DFT results

P6₃/mmc BN(0001) on Fd3̄m Ge(110), lattice match 3 by r2SCAN+rVV10 with HSE06 band edges -> valence offset (film less substrate) -2.51 eV, conduction offset (film less substrate) 2.33 eV
monoclinic Y₂Co₂AlSn₃ [Cm] by r2SCAN meta-GGA -> energy of formation -0.45 eV per atom
M-type lutetium tantalate [C2/c] by r2SCAN meta-GGA -> specific heat at 300 K 0.274 J/(g K)
monoclinic Ba₂GaSiP [P2₁/m] by r2SCAN+rVV10 -> elastic constant (C44) 23.3 GPa, elastic constant (C55) 12.9 GPa, elastic constant (C66) 14.3 GPa, elastic constant (C15) -4.5 GPa, elastic constant (C25) -2.2 GPa, elastic constant (C35) 5.6 GPa
tetragonal silver gallium telluride (AgGaTe₂) [I4̄2d], Ag interstitial (Agᵢ), Δμ at the growth limit of lowest defect ΔHf by r2SCAN+rVV10 with HSE06 band edges -> formation energy with Fermi level in mid gap 0.96 eV
rhombohedral Hf₃MoC₄ [R3̄m] by r2SCAN meta-GGA -> theoretical band gap 0.00 eV
non-crystalline Si₂₁.₇Mg₁₄.₁Ge₂.₃O₆₂ by r2SCAN with HSE06's shift (remark: a learned potential made the glass) -> theoretical Tauc gap 5.672 eV, refractive index at 633 nm 1.575
Sc2Co2Sn [C2/c] by r2SCAN meta-GGA -> net moment 0.00 μB per atom
monoclinic Ca₂LaTaO₆ [Pc], at T = 300 K by r2SCAN meta-GGA -> lattice thermal conductivity 1.7 W/(m K), isotopically pure lattice thermal conductivity 1.7 W/(m K), lattice thermal conductivity in 100 nm grains 1.4 W/(m K), lattice thermal diffusivity 0.71 mm²/s, isochoric heat capacity 2.45 MJ/(m³ K), heat capacity weighted anharmonic linewidth percent of frequency 4.7
monoclinic Zr₈N₇(111) slab [C2/m] by r2SCAN meta-GGA -> surface energy 2.04 J/m²
hexagonal tungsten monohydride (WH) [P6₃/mmc] by DFT-LDA -> density of states within about 0.4 eV of the Fermi level 0.367 states/eV per atom
AgPd2AuO4 [P2/m] by r2SCAN meta-GGA -> interband onset 0.44 eV, sunlight absorbed by an opaque piece 61 %, daylight through a 10 nm film 42 %, width of hyperbolic range 0.00 eV, mean interband ε2 from 800 to 2500 nm 9.2
orthorhombic Ti₃Zn₂Al [Cmmm] by r2SCAN meta-GGA -> density of states within about 0.2 eV of the Fermi level 0.920 states/eV per atom
Fm3̄m NaF(100) grown on Amm2 BaTiO₃(100) by r2SCAN+rVV10 -> work of separation 0.70 J/m², shortest distance across 2.09 Å, interface dipole -1.42 eV
tetragonal Ti₃Cu₂ [I4/mmm] by r2SCAN meta-GGA -> field gradient Vzz (Cu) -1.05 ×10²¹ V/m², field gradient's asymmetry (Cu) 0.00, quadrupole coupling size (Cu) 5.57 MHz, highest NQR line (Cu) 2.78 MHz
Sc5Ir6Ga [Immm] by r2SCAN meta-GGA -> bulk modulus 189 GPa
alpha-NaFeO2-type SrHfN₂ by r2SCAN meta-GGA -> mean Bader basin volume (Sr) 15.9 Å³, mean Bader basin volume (Hf) 11.0 Å³, mean Bader basin volume (N) 15.1 Å³
monoclinic In₄AsP₃S₈Se₈ [C2] by PET-OMat-S+D3(BJ) (machine-learned potential) -> shear modulus (Hill average) 10.49 GPa, Young's modulus (Hill average) 27.21 GPa, highest zone-centre vibration of the computed cell 544.1 cm⁻¹, energy of mixing from InPS2Se2 and InAsS2Se2 in the C2 structure 0.374 meV/atom, Poisson's ratio (Hill average) 0.297, longitudinal speed of sound in a polycrystal 2.984 km/s
trigonal Zr₂NiAu₃Al₂ [P3m1] by r2SCAN meta-GGA -> permittivity at 633 nm (ε1) 11, permittivity at 633 nm (ε2) 18
Sr₂.₂₃₈Ca₀.₇₆₂SnO [Pm3̄m], randomly substituted solid solution by r2SCAN+rVV10 -> energy of formation -1.76 eV per atom
trigonal Ti₆O₂N [P3̄1m] by r2SCAN meta-GGA -> nearest neighbours (Ti–N) 2.06 Å, nearest neighbours (Ti–O) 2.11 Å
Ti(AsO4)F [C2/c], electrons by HSE06 with spin–orbit coupling -> Seebeck coefficient at 900 K (doping 1e+18 per cm³) -823 μV/K, Seebeck coefficient at 900 K (doping 1e+19 per cm³) -624 μV/K, Seebeck coefficient at 900 K (doping 1e+20 per cm³) -426 μV/K, Seebeck coefficient at 900 K (doping 1e+21 per cm³) -231 μV/K
Mg5AuIn [P4/mmm] by r2SCAN meta-GGA -> states at Fermi level with spin-orbit coupling 0.31 per eV per atom
Pa3̄ RuTe₂(111) on P6₃/mmc MoSe₂(0001) by r2SCAN+rVV10 with HSE06 band edges -> valence offset (film less substrate) -0.492 eV, conduction offset (film less substrate) -1.19 eV